Calculated properties

DD-RSH-CAM predicts that Te on Zn's site in Zn2TeSe (P3m1) (site 1b at 1/3 2/3 0.47) has a double donor level (2+/+) above Ev of 0.35 eV, a double donor level (2+/+) below Ec of 1.62 eV, a donor level (+/0) above Ev of 0.76 eV, a donor level (+/0) below Ec of 1.21 eV, an acceptor level (0/-) above Ev of 1.37 eV and an acceptor level (0/-) below Ec of 0.59 eV.

DD-RSH-CAM predicts that a H interstitial (Hᵢ) in GaZn₂PN₄ (I4̄) has a transition level (+/-) above Ev of 3.54 eV and a transition level (+/-) below Ec of 0.92 eV.

HSE06 hybrid DFT gives a Zn antisite on the Ag site (ZnAg) in InZn₂AgS₄ (I4̄2m) a donor level (+/0) above Ev of 2.15 eV and a donor level (+/0) below Ec of 0.03 eV.

DD-RSH-CAM gives a H interstitial (Hᵢ) in RhBiSe (P2₁3) a donor level (+/0) above Ev of 0.50 eV and a donor level (+/0) below Ec of 0.02 eV.

r²SCAN with HSE06 band edges predicts that an Al dopant on a Ge site (AlGe) in AgGeSbO₅ (C2/c) (remark: further charges may be stable) has an acceptor level (0/-) above Ev of 1.12 eV and an acceptor level (0/-) below Ec of 0.99 eV.

DD-RSH-CAM predicts that a Li antisite on the Sb site (LiSb) in Li₃SbO₄ (lithium orthoantimonate) (P2/c) has a donor level (+/0) above Ev of 1.85 eV, a donor level (+/0) below Ec of 5.21 eV, an acceptor level (0/-) above Ev of 2.99 eV, an acceptor level (0/-) below Ec of 4.07 eV, a double acceptor level (-/2-) above Ev of 3.98 eV and a double acceptor level (-/2-) below Ec of 3.08 eV.

HSE06 hybrid DFT gives Si on As's site in Ca5Ga2As6 (Pbam) (site 4h at 0.02 0.41 0.5) (remark: further charges may be stable) a donor level (+/0) above Ev of 0.03 eV, a donor level (+/0) below Ec of 0.67 eV, an acceptor level (0/-) above Ev of 0.46 eV and an acceptor level (0/-) below Ec of 0.24 eV.

HSE06 hybrid DFT gives an O vacancy defect (Va_{O}) in zircon-type lutetium orthovanadate (remark: further charges may be stable) a donor level (+/0) above Ev of 3.69 eV.